DFT results

compound & space group & theory & remark & result \\
\hline
HgCd3S2Te2 & P3m1, no. 156 & Stillinger-Weber (force field) & - & cell volume 232.5 Å³; number of formula units Z 1; volume per atom 29.07 Å³ \\
ScCuB4 & Cmmm, no. 65 & PBE & - & cell volume 220.3 Å³; number of formula units Z 4 \\
Bi3SbTe6 & Pm, no. 6 & GFN1-xTB (tight binding) & - & cell volume 302.9 Å³; number of atoms in the cell 10 \\
CuHg2As2O8 & P-1 & HSE06 & doubtful: two programs disagree under PBEsol & cell volume 198.7 Å³; number of atoms in the cell 13; volume per atom 15.28 Å³ \\
VW & Pm-3m, no. 221 & LDA & - & cell volume (Z = 1) 27.76 Å³ \\
Ta8Hg & I4/mmm, no. 139 & PET-OMat-S (machine-learned potential) & - & cell volume 333.2 Å³; number of atoms in the cell 18; volume per atom 18.51 Å³ \\
Pb3Sn2Se5 & Immm, no. 71 & r2SCAN & - & cell volume (20 atoms) 572.5 Å³ \\
HfZr3SiN2 & C2, no. 5 & r2SCAN & - & cell volume 228.6 Å³; number of formula units Z 2 \\
Al2In3P4Sb & R3m & HSE06 & - & cell volume (hexagonal axes) 754.2 Å³; number of formula units Z 3; volume per atom 25.14 Å³ \\
YScIr6B & F-43m, no. 216 & r2SCAN & - & cell volume 533.0 Å³; number of formula units Z 4 \\
Ru5CuGa6 & Immm & r2SCAN & - & cell volume (24 atoms) 322.3 Å³ \\
cadmium (Cd) & I4/mmm, no. 139 & PBEsol & - & cell volume 42.78 Å³; number of atoms in the cell 2 \\
YCoO3 & Pnma & r2SCAN & - & cell volume 204.4 Å³; number of atoms in the cell 20 \\
chalcopyrite CuTlTe2 & - & PBEsol & - & cell volume 490.1 Å³; number of formula units Z 4; volume per atom 30.63 Å³ \\
CaCu2Sn & R-3m, no. 166 & HSE06 & - & cell volume (hexagonal axes) 253.6 Å³; number of formula units Z 3 \\
TaGa2Al & I-4m2, no. 119 & r2SCAN+rVV10 & - & cell volume (Z = 2) 123.3 Å³ \\
SiGeO4 & C222_1, no. 20 & SevenNet-l3i5 (machine-learned potential) & - & cell volume 369.4 Å³; number of formula units Z 4; volume per atom 15.39 Å³ \\
WSn2 & P6_422, no. 181 & PBE & - & cell volume 179.4 Å³; number of atoms in the cell 9; volume per atom 19.93 Å³ \\
ZrAgCu & I4mm, no. 107 & SevenNet-l3i5 (machine-learned potential) & - & cell volume (Z = 2) 103.6 Å³; volume per atom 17.27 Å³ \\
Hg8SeS3Te4 & C2, no. 5 & r2SCAN & - & cell volume 993.3 Å³; number of atoms in the cell 32 \\
Nb2WZn & P4/mmm & HSE06 & - & cell volume (4 atoms) 65.83 Å³; volume per atom 16.46 Å³ \\
lanthanum arsenate (LaAsO4) & I4_1/amd, no. 141 & HSE06 & - & cell volume (24 atoms) 359.4 Å³ \\
SrAuO2 & C2/m, no. 12 & r2SCAN & - & cell volume (16 atoms) 253.0 Å³ \\
BaSrTi2O6 & Amm2 & r2SCAN & - & cell volume 249.1 Å³; number of atoms in the cell 20; volume per atom 12.45 Å³ \\
NaLi2Sb & Fm-3m, no. 225 & HSE06 & - & cell volume 314.1 Å³; number of formula units Z 4; volume per atom 19.63 Å³ \\
B3 aluminum antimonide & - & PBE+D3(BJ) & - & cell volume (8 atoms) 232.2 Å³; volume per atom 29.02 Å³ \\
Sr2FeMoO6 & Fm-3m & PBEsol & - & cell volume 486.7 Å³; number of formula units Z 4 \\
TaMoC2 & P4/mmm, no. 123 & r2SCAN & - & cell volume 43.11 Å³; number of atoms in the cell 4; volume per atom 10.78 Å³ \\
Sn4Si & P-1, no. 2 & r2SCAN & - & cell volume 2574 Å³; number of formula units Z 16; volume per atom 32.18 Å³ \\
La4Y2C3Se3 & C2/m, no. 12 & PET-OMat-S (machine-learned potential) & - & cell volume (24 atoms) 558.4 Å³ \\
Au2AgPd2Zn2 & C2/m, no. 12 & PBEsol & - & cell volume 212.9 Å³; number of formula units Z 2; volume per atom 15.21 Å³ \\
ZnScInTe3 & Pnma & r2SCAN+rVV10 & - & cell volume (24 atoms) 690.0 Å³ \\